Calculations on HoCuO<sub>3</sub> (space group No. 62) with r2SCAN+U with independent particles and r2SCAN+U's gap, at long wavelengths yield a Δn(ω→0) in the IPA of 0.925 and a static refractive index in the independent-particle approximation of 3.12.